We ran SevenNet-0 (machine-learned potential) on ZrGeO4 [No. 18] and found that its cell volume is 134.8 Å³ and its number of formula units Z is 2.
When BaSn3O4 (barium tin oxide) [No. 147] is calculated with r2SCAN, the cell volume is 454.7 Å³ and the number of formula units Z is 2.
When eta-AuSn4 [No. 68] is calculated with optB86b-vdW, the cell volume is 512.4 Å³ and the number of atoms in the cell is 20.
We ran r2SCANh on Zn2I5Cl [C2] and found that its cell volume is 646.9 Å³ and its number of formula units Z is 2.
We ran r2SCAN on K2Cd2MnS4 (potassium cadmium manganese sulfide) [No. 15] and found that its cell volume (Z = 4) is 925.6 Å³.
When Cd8S5Se3 [No. 156] is calculated with MACE-MPA-0 (machine-learned potential), the cell volume is 443.9 Å³, the number of formula units Z is 1 and the volume per atom is 27.74 Å³.
We ran rev-vdW-DF2 on SnReSe4 (tin rhenium selenide) [No. 10] and found that its cell volume (Z = 1) is 139.4 Å³.
We ran MACE-MPA-0 (machine-learned potential) on La2FeAlC (lanthanum iron aluminum carbide) [No. 123] and found that its cell volume is 106.1 Å³ and its number of atoms in the cell is 5.